Boltzmann equation in the hybrid HSE06 predicts that Mg1 Ni1 O2 [P4/nmm] has a wave-like tunneling fraction of κL at room temperature from the Boltzmann transport equation with HSE06 of 1.35 % and a mean frequency-normalised phonon linewidth at room temperature from HSE06 Boltzmann transport of 1.16 %. Boltzmann equation in the hybrid HSE06 predicts that La4 Mg1 Mo2 O12 [P-1] has a wave-like tunneling fraction of κL at room temperature from the Boltzmann transport equation with HSE06 of 21.43 % and a HSE06 average phonon linewidth-to-frequency ratio at room temperature of 4.5 %. Boltzmann equation in the hybrid HSE06 gives double perovskite Ba2MnMoO6 [Fm-3m] a wave-like tunneling fraction of κL at room temperature from the Boltzmann transport equation with HSE06 of 12.08 % and a mean frequency-normalised phonon linewidth at room temperature from HSE06 Boltzmann transport of 3.18 %. Boltzmann equation in the hybrid HSE06 gives hexagonal perovskite Ba5Ta4O15 a wave-like tunneling fraction of κL at room temperature from the Boltzmann transport equation with HSE06 of 17.44 %, a max-to-min anisotropy ratio of the phonon thermal conductivity at room temperature from HSE06 BTE calculations of 1.70, a smallest eigenvalue of κ_lat (HSE06, phonon BTE, T = 300 K) of 1.81 W/mK, a mean frequency-normalised phonon linewidth at room temperature from HSE06 Boltzmann transport of 2.30 % and an average lattice thermal conductivity at room temperature (HSE06) of 2.66 W/mK. Boltzmann equation in the hybrid HSE06 gives Al1 As4 Ga1 Hg1 Si1 [P-42_1m] a wave-like tunneling fraction of κL at room temperature from the Boltzmann transport equation with HSE06 of 1.46 %, a mean frequency-normalised phonon linewidth at room temperature from HSE06 Boltzmann transport of 0.81 %, a direction-averaged lattice thermal conductivity κ_lat at room temperature from the HSE06 phonon BTE of 7.56 W/mK and an isotropically averaged κph for 50 nm grains at room temperature at the HSE06 level of 2.7 W/mK. Boltzmann equation in the hybrid HSE06 gives Cu1 In1 Mg1 Te3 [Cm] a wave-like tunneling fraction of κL at room temperature from the Boltzmann transport equation with HSE06 of 0.77 %, a max-to-min anisotropy ratio of the phonon thermal conductivity at room temperature from HSE06 BTE calculations of 1.46, a smallest eigenvalue of κ_lat (HSE06, phonon BTE, T = 300 K) of 4.78 W/mK, a mean frequency-normalised phonon linewidth at room temperature from HSE06 Boltzmann transport of 1.56 % and an average lattice thermal conductivity at room temperature (HSE06) of 5.7 W/mK. Boltzmann equation in the hybrid HSE06 predicts that Ga1 Mg1 O4 V1 [P4_122] has a wave-like tunneling fraction of κL at room temperature from the Boltzmann transport equation with HSE06 of 2.02 % and a mean frequency-normalised phonon linewidth at room temperature from HSE06 Boltzmann transport of 0.85 %. Boltzmann equation in the hybrid HSE06 gives Ag2CdSnTe3S [Cm] a wave-like tunneling fraction of κL at room temperature from the Boltzmann transport equation with HSE06 of 6.30 %, a max-to-min anisotropy ratio of the phonon thermal conductivity at room temperature from HSE06 BTE calculations of 1.21, a smallest eigenvalue of κ_lat (HSE06, phonon BTE, T = 300 K) of 1.11 W/mK, a mean frequency-normalised phonon linewidth at room temperature from HSE06 Boltzmann transport of 5.36 % and an average lattice thermal conductivity at room temperature (HSE06) of 1.2 W/mK.